First-principles data

vdW-DF2 predicts that LiZn2AlSe4 (I-42m) has a volume of the conventional unit cell of 401.0 Å³ and a number of atoms in the cell of 16. MACE-MPA-0 (machine-learned potential) gives CsRbPuO2Br4 (#8) a volume of the conventional unit cell of 660.9 Å³ and a number of atoms in the cell of 18. SevenNet-l3i5 (machine-learned potential) gives the Zr-Fe-Ni compound Zr3Fe2Ni (#139) a volume of the conventional unit cell (24 atoms) of 390.2 Å³. r2SCAN gives Au5Pd (P4/mmm) a volume of the conventional unit cell of 102.5 Å³ and a number of formula units Z of 1.